{"compound": "zinc-blende CdTe", "space_group": "F-43m", "method": "DFT (LDA)", "volume of the unit cell (Z = 4) [Å³]": 260.9}
{"compound": "Heusler ErAu₂In", "method": "DFT-r2SCAN", "volume of the unit cell (16 atoms) [Å³]": 328.0}
{"compound": "AuAgPd₂In", "space_group": "R3m", "method": "MACE-MPA-0 (machine-learned potential)", "volume of the unit cell (hexagonal axes) [Å³]": 267.4, "number of atoms in the cell": 15, "volume per atom [Å³]": 17.83}
{"compound": "Hf₄PdPtNi₂Si₄", "space_group": "Pm", "method": "r2SCAN-L", "volume of the unit cell (12 atoms) [Å³]": 207.4, "volume per atom [Å³]": 17.28}
{"compound": "Lu₅SbTeO₁₂", "space_group": "P1", "method": "r2SCAN+D3(BJ)", "volume of the unit cell [Å³]": 247.1, "number of formula units Z": 1}
{"compound": "CaCuGe₃", "space_group": "I4mm", "method": "DFT-r2SCAN", "volume of the unit cell (Z = 2) [Å³]": 190.4, "volume per atom [Å³]": 19.04}
{"compound": "LiZrNbCu", "space_group": "Pmm2", "method": "SevenNet-l3i5 (machine-learned potential)", "remark": "doubtful: it relaxed to a cell whose proportions differ from the given one's by over 8%", "volume of the unit cell [Å³]": 134.7, "number of formula units Z": 2, "volume per atom [Å³]": 16.84}
{"compound": "AuRhTe2", "space_group": "R-3m", "method": "r2SCAN+rVV10", "volume of the unit cell (hexagonal axes, Z = 3) [Å³]": 318.4}
{"compound": "Cu₃Ga₂Cr₁₂Se₂₄", "space_group": "I4̄m2", "method": "DFT-r2SCAN", "volume of the unit cell (82 atoms) [Å³]": 1706, "volume per atom [Å³]": 20.80}
{"compound": "SrMg₃Pd₂", "space_group": "P6/mmm", "method": "DFT-r2SCAN", "volume of the unit cell (18 atoms) [Å³]": 394.6}
{"compound": "TaVN₂", "space_group": "P6̄m2", "method": "DFT-r2SCAN", "volume of the unit cell [Å³]": 38.87, "number of atoms in the cell": 4}
{"compound": "ordered CdSe₀.₄Te₀.₆", "space_group": "I4̄m2", "method": "PET-OMat-S (machine-learned potential)", "volume of the unit cell [Å³]": 673.2, "number of atoms in the cell": 20}
{"compound": "Y₂BiO₃Br₃", "space_group": "C2/m", "method": "DFT-r2SCAN", "volume of the unit cell [Å³]": 804.2, "number of formula units Z": 4}
{"compound": "Pd", "space_group": "Fm-3m", "method": "optB86b-vdW", "volume of the unit cell [Å³]": 59.59, "number of atoms in the cell": 4}
{"compound": "CsBa₂Cr₂F₁₁", "space_group": "I4/mmm", "method": "r2SCAN+U", "volume of the unit cell [Å³]": 551.4, "number of formula units Z": 2}
{"compound": "Au₃Cl₃F₄", "space_group": "P1̄", "method": "r2SCAN+rVV10", "volume of the unit cell (Z = 2) [Å³]": 416.4, "volume per atom [Å³]": 20.82}